DFT results

monoclinic MgCu2SiS2Te2 (No. 5) by PET-OMAD-S (machine-learned potential) => shear modulus (Hill average) 24.05 GPa, Young's modulus (Hill average) 64.23 GPa, highest zone-centre vibration of the computed cell 459.6 cm⁻¹, Poisson's ratio (Hill average) 0.335, longitudinal speed of sound in a polycrystal 4.573 km/s, transverse speed of sound in a polycrystal 2.277 km/s
rhombohedral CrSb3(PO4)6 (No. 146) by r²SCAN+U => formation energy -2.21 eV per atom
tetragonal Cs2PdCl4 (caesium tetrachloropalladate(II)) (No. 123), at 300 kelvin by r²SCAN+rVV10 => cubic forces at classical thermal displacements percent of harmonic 24, four phonon percent of heat carrying phonons scattering 14, tunnelling percent of conductivity 11
tetragonal BaAg2GeS4 (No. 121), holes by r²SCAN with spin–orbit coupling => highest power factor over relaxation time (with a coefficient of at least 100 microvolt per K, 300 K) 3.2 ×10¹⁰ W/(m K² s), highest power factor over relaxation time (with a coefficient of at least 100 microvolt per K, 600 K) 9.0 ×10¹⁰ W/(m K² s), highest power factor over relaxation time (with a coefficient of at least 100 microvolt per K, 900 K) 25 ×10¹⁰ W/(m K² s)
La3CuSiS7 (P63), La vacancy by HSE06 hybrid DFT => transition level above valence band (+2/+1) 0.26 eV, transition level below conduction band (+2/+1) 2.41 eV, transition level above valence band (+1/-2) 0.85 eV, transition level below conduction band (+1/-2) 1.82 eV, transition level above valence band (-2/-3) 1.27 eV, transition level below conduction band (-2/-3) 1.40 eV
HfTiRh6 (P4/mmm) by r²SCAN+SOC => formation energy -0.72 eV per atom
trigonal BaAg2MgV2O8 (No. 147) by r2SCAN meta-GGA => electron mass (in the ab plane) 8.2 m_e, electron mass (along c) 10 m_e
ZnGeP2(110)/KBr(110) junction by r²SCAN+rVV10 => work of separation 0.282 J/m², shortest distance across 2.48 Å, interface dipole 1.50 eV
TlSrF5 (C2/c) by r2SCAN meta-GGA => mean Bader basin volume (Tl) 15.5 Å³, mean Bader basin volume (Sr) 17.5 Å³, mean Bader basin volume (F) 17.8 Å³
monoclinic Te2O2SeS (No. 6), +2% biaxial strain in (001), no Poisson relaxation by HSE06+D3 => calculated smallest direct gap 2.313 eV, median energy of the optical transitions 5.187 eV
monoclinic dysprosium protactinium sulfide DyPaS4 (No. 10) by r²SCAN+rVV10 => volume 26.6 Å³ per atom
monoclinic SrSb2O4 (No. 12) by r²SCAN+rVV10 shifted to the HSE06 gap => onset of direct absorption at 1 per μm 4.25 eV, calculated onset above band gap 0.29 eV, onset of direct absorption at 10 per μm 4.41 eV, direct absorption at 589 nm 0.00 per μm, efficiency of an ideal solar cell 0.5 μm thick by direct absorption 0.0 %
tetragonal Ba2MnSi2O7Cl (No. 100) by r²SCAN+U => electron density of states mass 4.4 m_e, effective density of conduction states at 300 K 2.3e+20 per cm³, distance to the next conduction band of its spin 0.00 eV, hole mass 4.0 m_e, hole density of states mass 12 m_e, effective density of valence states at 300 K 1e+21 per cm³
monoclinic CuBSeS (No. 9), F replacing Se by r²SCAN with HSE06 band edges => unpaired electrons (charge +1) 0.00, unpaired electrons (charge 0) 1, unpaired electrons (charge -1) 0.00
rhombohedral strontium bismuth oxide Sr3BiO6 (No. 148) by r2SCAN meta-GGA (remark: without LO-TO splitting) => highest zone-center phonon 572 cm⁻¹
tetragonal sodium lead lanthanum sulfide NaPb2LaS4 (No. 139), at 300 kelvin by r²SCAN+rVV10 => frequency below which heat is carried (50%) 42 cm-1, frequency below which heat is carried (90%) 159 cm-1
cubic sodium cadmium chloride Na6CdCl8 (No. 225), O replacing Cl, on the 24e position, fractional coordinates 0.24, 0, 0 by r²SCAN with HSE06 band edges => unpaired electrons (charge +2) 1, unpaired electrons (charge +1) 0.00, unpaired electrons (charge 0) 1, unpaired electrons (charge -1) 0.00
tetragonal palladium tin telluride Pd12Sn3Te (No. 123) by r2SCAN meta-GGA => volume 16.2 Å³ per atom
SnGe13C2 (Cm), Al substituting for Ge (site 1 of 13), 1 in 39 by DFT-LDA => substitution energy 0.15 eV
Y2SbS (R-3m) by r²SCAN+rVV10 => shear modulus 49.7 GPa, Young's modulus 123 GPa, Poisson ratio 0.24, density 5.50 g/cm³, hydrostatic bulk modulus 79.5 GPa, universal anisotropy index 1.1
triclinic Ba8Sn3GeP8 (No. 1), (001)-plane biaxial strain: -1.6% by DFT (PBEsol) => electron effective mass 0.45 electron masses
Mg3Zn2Ga9 (Immm) by r2SCAN meta-GGA => unscreened plasma energy of free electrons 6.57 eV, least unscreened plasma energy over polarisations 5.74 eV, lowest plasmon 13.70 eV, plasmonic quality −ε1/ε2 at 633 nm 0.56, sunlight absorbed by an opaque piece 22 %, daylight through a 10 nm film 9 %
monoclinic SrCrSeO6 (No. 5) by r2SCAN meta-GGA => elastic constant (C44) 41.7 GPa, elastic constant (C55) 46.0 GPa, elastic constant (C66) 51.2 GPa, elastic constant (C15) 21.5 GPa, elastic constant (C25) -20.6 GPa, elastic constant (C35) 3.0 GPa
Ga3BP4 (Amm2) by GFN1-xTB (tight binding) => lowest optical phonon at the zone centre (negative if imaginary) 70.21 cm⁻¹
orthorhombic Ca3LaIn2 intermetallic (No. 26) by r2SCAN meta-GGA => plasma frequency 1.78 eV, rms Fermi velocity 2.22 ×10⁵ m/s, resistivity times mean free path 37.5 ×10⁻¹⁶ Ω m², lowest plasma frequency 1.65 eV, highest plasma frequency 1.91 eV, resistivity times mean free path along best axis 31.8 ×10⁻¹⁶ Ω m²
wurtzite cadmium(II) sulfide (No. 186), under uniaxial strain of +3% in the [0001] direction by HSE06 hybrid DFT => calculated smallest direct gap 1.877 eV; vs measured: unstrained CdS (P63mc): band gap = 2.4 eV (295 K)
PtCoO2(01-12)/Sc2Se3(001) by r²SCAN+rVV10 with HSE06 band edges (remark: this method failed a lab check: a barrier's change between two metals on one substrate) => electron barrier 0.64 eV, hole barrier 0.61 eV
orthorhombic magnesium tin oxide MgSn2O3 (No. 62) by r2SCAN meta-GGA => electron Frohlich coupling 1.01, electron polaron binding 53 meV, electron polaron mass 0.46 m_e, hole Frohlich coupling 1.52, hole polaron binding 81 meV, mean longitudinal polar phonon 51 meV
orthorhombic cesium rubidium selenide Cs3RbSe2 (No. 72) by HSE06 hybrid DFT => calculated band gap 2.60 eV
Ca2ScRuO6 (P21/c) by r2SCAN meta-GGA => electron density of states mass 2.3 m_e, effective density of conduction states at 300 K 8.5e+19 per cm³, distance to the next conduction band of its spin 0.32 eV, hole mass 3.3 m_e, hole density of states mass 3.3 m_e, effective density of valence states at 300 K 1.5e+20 per cm³
BP (P63/mmc) by rev-vdW-DF2 => electron effective mass 0.50 electron masses; vs measured: BP (zincblende, F-43m): electron mass = 0.67 m_e (300 K)
orthorhombic LaNi4Sn intermetallic (No. 65), (001) face, Ni2Sn termination above LaNi2 and, on the other side, LaNi2 termination above Ni2Sn by r2SCAN meta-GGA => mean surface energy 1.51 J/m², mean tensile surface stress averaged over directions 2.4 N/m